DFT results

Calculations on Mg2ZnO3 in Immm (-0.8% uniaxial deformation along [001]) with PET-OMat-S (machine-learned potential) yield a ΔE vs. the undeformed cell of 0.537 meV per atom and a uniaxial stress (tension positive) of -2.149 GPa. Calculations on Sr2GdIrO6 in P21/c with r2SCAN yield an E_form of -2.6 eV/atom.